compound, symmetry, method, remark, result
WTi₃CN, Amm2, vdW-DF, -, cell volume V (Z = 2) 156.7 Å³
ordered Hf₂.₅Zr₀.₅As₄, I4̄, HSE06 hybrid DFT, -, cell volume V 532.1 Å³; number of atoms in the cell 28
CaTh2N2Se2, R-3m, r2SCAN meta-GGA, -, cell volume V (hexagonal axes) 458.0 Å³; number of formula units Z 3; volume per atom 21.81 Å³
ErMoN₂, R3̄m, r2SCAN meta-GGA, not the ground state; doubtful: the cell isn't fully relaxed, unit cell volume (hexagonal axes) 139.6 Å³; number of atoms in the cell 12
hexagonal cadmium telluride, -, DFT-LDA, -, unit cell volume 132.5 Å³; number of atoms in the cell 4; volume per atom 33.14 Å³
TaW₂ZrS₈, Pmm2, GFN1-xTB (tight binding), doubtful: it relaxed to a cell whose proportions differ from the given one's by over 8%, cell volume V (Z = 1) 213.9 Å³
Cd₂Zn₆SeS₅Te₂, Cmm2, Stillinger-Weber (force field), -, unit cell volume 756.8 Å³; number of formula units Z 2
LaAgF4, P4/mmm, DFT (PBEsol), -, cell volume V 93.94 Å³; number of formula units Z 1